{"compound": "FePaSn", "space_group": "F-43m", "method": "r²SCAN", "mean atomic volume [Å³/atom]": 21.9}
{"compound": "BiIn3Zr12", "space_group": "Pmmm", "method": "r²SCAN", "mean atomic volume [Å³/atom]": 22.7}
{"compound": "ordered CsCdIn0.5Al0.5Te3", "space_group": "C2/c", "method": "r²SCAN", "mean atomic volume [Å³/atom]": 40.1}
{"compound": "C4Cr2MoTa", "space_group": "Pmm2", "system": "+1.5% uniaxial deformation along [010]", "method": "r²SCAN", "mean atomic volume [Å³/atom]": 9.7}